Calculated properties

1. KNa2Au3Bi2 (space group R-3m): r2SCAN with spin-orbit coupling band gap calculated with r2SCAN including spin-orbit coupling 0.00 eV
2. RbNa2Bi (space group Pmmn): r2SCAN with spin-orbit coupling band gap calculated with r2SCAN including spin-orbit coupling 0.03 eV, r2SCAN topological gap 0.03 eV
3. Ba3PbS (space group Pm-3m): r2SCAN with spin-orbit coupling band gap calculated with r2SCAN including spin-orbit coupling 0.00 eV